With PET-OMat-S (machine-learned potential), we obtain for beryllium cadmium telluride (Be4CdTe5) (space group No. 119) (+1.6% uniaxial strain along [001]) a volume of 25.3 Å³ per atom.

With r²SCAN, we obtain for the Sc-Co-Au compound Sc5CoAu4 (space group No. 123) a sizes of spin moments (with spin-orbit coupling, Co) of 1.54 μB.

Calculations on Zr7In (space group Fm-3m) with r²SCAN yield a states at the Fermi level per eV per atom of its element (Zr 4d) of 1.21, a states at the Fermi level per eV per atom of its element (In 5s) of 0.014 and a states at the Fermi level per eV per atom of its element (In 5p) of 0.24.

Calculations on the Mn-In compound MnIn (space group No. 191) (-1% uniaxial strain along [11-20]) with PBEsol yield a lowest optical phonon at the zone centre (negative if imaginary) of 31.78 cm⁻¹.

Calculations on yttrium selenide (Y2Se3) (space group No. 71) with QSGW yield a calculated band gap of 3.05 eV.

Calculations on gallium uranium iodide (GaUI6) (space group No. 12) with r2SCAN+rVV10 yield an electron effective mass of 1.90 electron masses.

Calculations on copper neptunium selenide (CuNpSe2) (space group No. 14) with HSE06 yield a calculated band gap of 1.28 eV.

With r²SCAN, we obtain for the Mg-W-Ni compound MgWNi14 (space group No. 123) a net spin moment (with spin-orbit coupling) of 6.74 μB per formula unit.

With r2SCAN+U, we obtain for Mn2HfTiO6 (space group R3) a gap slope with pressure of -10.1 meV/GPa, a calculated gap slope with log volume of 1.86 eV, a calculated least direct gap slope with log volume of 1.97 eV, a log moment slope with log volume of 0.09 and a hydrostatic bulk modulus of 185 GPa.

With r2SCAN+rVV10, we obtain for a substitutional cobalt impurity at the nickel site (Co(Ni)) (site 3 of 3) in manganese nickel germanide (Mn2Ni5Ge) (space group No. 55) (1 in 20) (remark: doubtful: it includes the strain energy of another functional's geometry) a substitution energy of 0.32 eV.

With PET-OMat-S (machine-learned potential), we obtain for the Sc-Nb-Mn compound ScNb2Mn3 (space group No. 123) a volume of 14.9 Å³ per atom.

With r²SCAN, we obtain for the U-Pd-Al compound UPd5Al2 (space group No. 139) a resistivity times mean free path along worst axis of 38.4 ×10⁻¹⁶ Ω m² and a spin polarisation of current of -36 %.

With r²SCAN, we obtain for the Sr-Mg-Al-Sn compound SrMgAlSn2 (space group No. 119) a reflectance (450 nm) of 57 %, a reflectance (550 nm) of 56 %, a reflectance (633 nm) of 53 % and a reflectance (650 nm) of 53 %.

Calculations on P63/mmc Ti2GaN(0001) on Cmcm CaPtO3(110) with r2SCAN+rVV10 with HSE06 band edges (remark: this method failed a lab check: a barrier's change between two metals on one substrate) yield an electron barrier of 2.13 eV and a hole barrier of 0.98 eV.

With r²SCAN, we obtain for the Ba-Ag-Zn compound Ba2AgZn5 (space group No. 63) a formation energy of -0.19 eV per atom.

As measured, SrMg2Ga2N4 (tetragonal, I4/m) has a density of 4.77 g/cm³ (173 K, calculated from X-ray cell). With HSE06, we obtain for SrMg2Ga2N4 (space group P4/m) a calculated least direct gap of 2.88 eV, a density of 4.79 g/cm³ and an energy above competing phases of -28 meV/atom.

With HSE06, we obtain for Cs2HfCl4Br2 (space group C2/m) a formation energy of -2.07 eV per atom.

With r2SCAN+SOC, we obtain for electrons in Ti3GaC2 (space group P63/mmc) (remark: The undoped crystal's own electrons and holes change the coefficient by 10 μV/K or more up to 10²¹ per cm³ at 300 K, up to 10²¹ at 600 K and up to 10²¹ at 900 K, and the second set's often at heavier doping and lower temperature too. Those values, of which some even have their sign reversed, hang on the overlap, and on giving electrons and holes the same relaxation time. r2SCAN can close a real gap. HSE06 gives these bands no gap) a Seebeck coefficient at 300 K (doping 1e+18 per cm³) of 13 μV/K, a Seebeck coefficient at 300 K (doping 1e+19 per cm³) of 13 μV/K, a Seebeck coefficient at 300 K (doping 1e+20 per cm³) of 13 μV/K and a Seebeck coefficient at 300 K (doping 1e+21 per cm³) of 13 μV/K.

Calculations on GeP3 (space group No. 166) with r2SCAN+rVV10 yield a vibrational free energy (50 K) of 46 meV/atom, a vibrational free energy (100 K) of 44 meV/atom, a vibrational free energy (200 K) of 31 meV/atom, a vibrational free energy (298 K) of 9 meV/atom, a vibrational free energy (600 K) of -98 meV/atom and a vibrational free energy (1000 K) of -299 meV/atom.

With r²SCAN, we obtain for the La-Au-Bi compound LaAu8Bi3 (space group No. 160) a plasma frequency of 2.37 eV, a rms Fermi velocity of 4.54 ×10⁵ m/s, a resistivity times mean free path of 43.3 ×10⁻¹⁶ Ω m², a lowest plasma frequency of 2.36 eV, a highest plasma frequency of 2.38 eV and a resistivity times mean free path along best axis of 42.8 ×10⁻¹⁶ Ω m².

Calculations on the Ca-Pd-Ga compound Ca2Pd2Ga (space group No. 71) with r²SCAN yield a plasma frequency of 4.42 eV, a rms Fermi velocity of 6.20 ×10⁵ m/s, a resistivity times mean free path of 17.5 ×10⁻¹⁶ Ω m², a lowest plasma frequency of 2.62 eV, a highest plasma frequency of 6.41 eV and a resistivity times mean free path along best axis of 9.39 ×10⁻¹⁶ Ω m².

With r²SCAN, we obtain for the Ta-Nb-Ru compound Ta2NbRu (space group No. 123) a field gradient Vzz (Ta) of 5.97 ×10²¹ V/m², a field gradient's asymmetry (Ta) of 0.14, a quadrupole coupling size (Ta) of 457 MHz, a highest NQR line (Ta) of 97.8 MHz, a field gradient Vzz (Nb) of -6.39 ×10²¹ V/m² and a field gradient's asymmetry (Nb) of 0.00.

With r2SCAN+SOC, we obtain for NbMo5 (space group C2/m) (remark: doubtful: it includes the strain energy of another functional's geometry) a formation energy of -0.06 eV per atom.

With r2SCAN+U, we obtain for NaLiFe2Si4O12 (space group No. 5) an energy above hull of 4 meV/atom and a density of 3.48 g/cm³.

Calculations on C32H26O8 (space group No. 2) with r2SCAN+rVV10 yield a hole mass (along b) of 4.4 m_e and a hole mass (at 21° from [10−1]) of 34 m_e.

Calculations on the La-Co-In-Bi compound La2CoInBi (space group No. 123) with r2SCAN+rVV10 yield a states at the Fermi level of 0.46 per eV per atom.

Calculations on Sr2Ag4AlPbGe2 (space group C2) with AM05 (remark: doubtful: it includes the strain energy of another functional's geometry) yield an energy of mixing from SrAg2PbGe and SrAg2AlGe in the Imm2 structure of -6.329 meV/atom.

With HSE06, we obtain for rhombohedral BiFeO3 a calculated band gap of 3.43 eV.

With PBEsol, we obtain for Sc2InO (space group R-3m) an elastic Debye temperature of 467.7 K.

With r²SCAN, we obtain for a neutral Ba vacancy in BaAgF6 (space group P-1) (Ba-rich) a formation energy of 13.39 eV.

With OFR2, we obtain for the Os-Sn compound OsSn2 (space group No. 140) (+1.5% uniaxial strain along [100]) a calculated band gap of 0.00 eV.

Calculations on BaBi6O4(PO4)4 (space group P-1) with HSE06 yield an electronic permittivity of 3.98, a refractive index of 2.00, a birefringence of 0.058, a reflectance below the gap of 0.110 and an electronic polarisability of 51.8 Å³ per formula unit.